Compound	Symmetry	Case	Theory	Atomic volume [Å³/atom]
CuMg$_{3}$O$_{4}$	R$\bar{3}$m	-	PBEsol	9.4
Mo6AlPt	Pm-3	1 + 1 superlattice	EAM (force field)	16.2
BaSbAs	P21/m	+1% uniaxial strain along [001]	PBEsol	31.3
Ti$_{4}$PdCu	P4/mmm	-	OFR2	15.4